First-principles data

r2SCAN meta-GGA gives Ir3Si7 (Im-3m) an energy above hull of 60 meV/atom, a cohesive energy of 5.88 eV/atom, a density of 8.70 g/cm³ and a formation energy with spin-orbit coupling of -0.460 eV/atom.
r2SCAN+U gives triclinic Pb3FeF9·H2O (P-1) a Neel temperature of 2.1 K, a mean field temperature of 4.7 K, a Curie Weiss temperature of -5.9 K and a magnon bandwidth of 0.52 meV.
r2SCAN+SOC gives orthorhombic Ag2O2Pd (Immm) (remark: The undoped crystal's own electrons and holes change the coefficient by 10 μV/K or more up to 10¹⁸ per cm³ at 300 K, up to 10²⁰ at 600 K and up to 10²⁰ at 900 K, and the second set's often at heavier doping and lower temperature too. Those values, of which some even have their sign reversed, hang on the gap, and on giving electrons and holes the same relaxation time. r2SCAN usually makes a gap too narrow. HSE06 gives these bands a gap of 1.10 eV) a undoped conductivity over relaxation time (300 K) of 0.025 ×10¹⁸ per Ω m s, a undoped conductivity over relaxation time (600 K) of 0.84 ×10¹⁸ per Ω m s and a undoped conductivity over relaxation time (900 K) of 3.5 ×10¹⁸ per Ω m s.
r2SCAN+rVV10 with HSE06 band edges predicts that a Pb (100)/SnO (001) Schottky contact (remark: this method failed a lab check: a barrier's change between two metals on one substrate) has an electron barrier of -0.224 eV and a hole barrier of 0.466 eV.
r2SCAN meta-GGA predicts that orthorhombic LaMg2N4Ta (Pmn21) has an electron density of states mass of 0.58 m_e, an effective density of conduction states at 300 K of 1.1e+19 per cm³, a distance to the next conduction band of 0.42 eV, a hole mass of 1.8 m_e, a hole density of states mass of 3.2 m_e and an effective density of valence states at 300 K of 1.4e+20 per cm³.
HSE06+SOC gives negative charge carriers (e⁻) in beta-O5V2 a highest power factor over relaxation time (300 K) of 9.6 ×10¹⁰ W/(m K² s), a highest power factor over relaxation time (600 K) of 24 ×10¹⁰ W/(m K² s) and a highest power factor over relaxation time (900 K) of 37 ×10¹⁰ W/(m K² s).
r2SCAN meta-GGA gives monoclinic Li5PaS5 (C2/m) a hole mass (at 27° from the normal to the ab plane) of 0.75 m_e, a hole mass (along b) of 0.78 m_e and a hole mass (along [10−1]) of 4.5 m_e.
r2SCAN meta-GGA predicts that Li2YAsO (P4/mmm) has a field gradient Vzz (Li) of -0.31 ×10²¹ V/m², a field gradient's asymmetry (Li) of 0.20, a quadrupole coupling size (Li) of 0.302 MHz, a highest NQR line (Li) of 0.152 MHz, a field gradient Vzz (Y) of -10.3 ×10²¹ V/m² and a field gradient's asymmetry (Y) of 0.00.
r2SCAN+SOC gives electrons in In2O3 (Pnma) (remark: The undoped crystal's own electrons and holes change the coefficient by 10 μV/K or more up to 10¹⁸ per cm³ at 900 K, and the second set's often at heavier doping and lower temperature too. Those values hang on the gap, and on giving electrons and holes the same relaxation time. r2SCAN usually makes a gap too narrow. HSE06 gives these bands a gap of 1.68 eV) a highest power factor over relaxation time (300 K) of 1.5 ×10¹⁰ W/(m K² s), a highest power factor over relaxation time (600 K) of 4.3 ×10¹⁰ W/(m K² s) and a highest power factor over relaxation time (900 K) of 7.8 ×10¹⁰ W/(m K² s).
r2SCAN with HSE06 band edges predicts that a nickel dopant on a tellurium site (Ni_Te) in rhombohedral O3Te (R-3c) has a transition level above valence band (-1/-2) of 1.77 eV and a transition level below conduction band (-1/-2) of 1.16 eV.
GGA-PBEsol gives monoclinic CoScSi2Ta (C2/m) (at 4 GPa) a density of states within about 0.2 eV of the Fermi level of 0.670 states/eV per atom.
r2SCAN+U gives monoclinic Cl2CoF4K2 (C2/m) a Neel temperature of 1.3 K, a mean field temperature of 2.0 K, a Curie Weiss temperature of -2.3 K, a magnon bandwidth of 1.1 meV, a fastest magnon speed of 1.2 km/s and a slowest magnon speed of 0.27 km/s.
r2SCAN meta-GGA gives monoclinic As2Hf2IrRh (Pm) an energy above hull of 0.0 meV/atom, a cohesive energy of 6.21 eV/atom, a density of 11.9 g/cm³ and a formation energy with spin-orbit coupling of -1.033 eV/atom.
r2SCAN meta-GGA predicts that SrCu2GeS4 (P3221) (remark: signs depend on the cell's orientation) has a Pockels coefficient (r11) of -0.35 pm/V and a Pockels coefficient (r41) of 0.18 pm/V.
r2SCAN meta-GGA gives tetragonal Ir2NiZn (I4/mmm) a bulk modulus of 242 GPa.
r2SCAN meta-GGA gives rhombohedral Ir7Y2 (R-3m) a unscreened plasma energy of free electrons of 3.05 eV, a least unscreened plasma energy over polarisations of 2.53 eV, a lowest plasmon of 15.12 eV, a plasmonic quality −ε1/ε2 at 633 nm of 0.31, a sunlight absorbed by an opaque piece of 33 % and a daylight through a 10 nm film of 16 %.
r2SCAN meta-GGA gives tetragonal AuMo4V5 (P4/mmm) a permittivity at 633 nm (ε1) of -3.0 and a permittivity at 633 nm (ε2) of 28.
r2SCAN+rVV10 gives trigonal MoSe3TeV (P3m1) a states at Fermi level with spin-orbit coupling of 0.12 per eV per atom.
r2SCAN+rVV10 gives monoclinic NiS5Si2 (P21) a largest atomic moment of 1.42 μB, a magnetisation of 0.00 T and a lead of parallel spins over the best other order of -44 meV per magnetic atom.
r2SCAN meta-GGA gives tetragonal BCu2Se4Tl (I-4) a formation energy of -0.21 eV per atom.
r2SCAN+rVV10 predicts that monoclinic C11H12N2O (P21) has an elastic constant (C44) of 5.5 GPa, an elastic constant (C55) of 4.0 GPa, an elastic constant (C66) of 4.1 GPa, an elastic constant (C15) of 1.0 GPa, an elastic constant (C25) of 0.3 GPa and an elastic constant (C35) of 2.6 GPa.
r2SCAN+rVV10 gives orthorhombic BaCl4Zn (Pnna) a lattice thermal conductivity along a at 300 K by the Boltzmann equation in r2SCAN of 0.74 W/(m K), a lattice thermal conductivity along b at 300 K by the Boltzmann equation in r2SCAN of 0.66 W/(m K), a lattice thermal conductivity along c at 300 K by the Boltzmann equation in r2SCAN of 0.49 W/(m K), a free path beyond which half of the heat is carried at 300 K by the Boltzmann equation in r2SCAN of 9.6 nm, a mean lattice thermal conductivity with one isotope of each element at 300 K by the Boltzmann equation in r2SCAN of 0.63 W/(m K) and a share of the heat-carrying phonons' scattering that is by four-phonon collisions at 300 K by the Boltzmann equation in r2SCAN of 23.6 %.
HSE06 hybrid DFT gives monoclinic Bi2Se6TbTl3 (C2/m) (remark: 4f levels left out) a calculated least direct gap of 1.62 eV.
r2SCAN meta-GGA gives orthorhombic Hg2InRbSe4 (I222) (using the CsHg2InSe4 cell parameters) a lowest optical phonon at the zone centre (negative if imaginary) of 27.12 cm⁻¹, a mean electronic relative permittivity of 5.080 and a long-wavelength refractive index (mean over directions) of 2.254.